DFT results

- defect chalcopyrite Ga$_{2}$HgTe$_{4}$: PBE cell volume 469.9 Å³, number of formula units Z 2
- C$_{3}$Nb$_{2}$Ta$_{3}$Ti [P3m1]: PBEsol cell volume 121.7 Å³, number of formula units Z 1, volume per atom 13.53 Å³
- CuMoTi$_{2}$ [Fm$\bar{3}$m]: r²SCAN cell volume (16 atoms) 238.0 Å³
- V3MnP3 [C2/m]: PBE cell volume 359.5 Å³, number of atoms in the cell 28
- F$_{2}$OPt [Pbcn]: r2SCAN+rVV10 cell volume 365.8 Å³, number of formula units Z 8
- FeO$_{3}$Ti [Immm]: r2SCAN+U cell volume 414.0 Å³, number of formula units Z 8
- BeSeTe$_{4}$Zn$_{4}$ [R3m]: PBEsol cell volume (hexagonal axes, Z = 3) 768.3 Å³
- In2PtAg [P4/mmm]: PBEsol cell volume 73.79 Å³, number of formula units Z 1